Computed values

We ran PBEsol on Hg3Te4Zn (R3m, No. 160) and found that its calculated band gap is 0.0 eV.
We ran r²SCAN on V2Ni9Pt (P4/mmm) and found that its field gradient Vzz (V) is 0.08 ×10²¹ V/m², its field gradient's asymmetry (V) is 0.00 and its highest NQR line (V) is 0.022 MHz.
When HgZn3Te4 (Cm) is calculated with PBEsol, the transverse speed of sound in a polycrystal is 1.782 km/s and the elastic Debye temperature is 192.2 K.
When Ga6Ta5V5 (Pm, No. 6) is calculated with r²SCAN, the nearest neighbours (V–V) is 2.48 Å, the nearest neighbours (V–Ga) is 2.57 Å and the nearest neighbours (Ta–Ga) is 2.63 Å.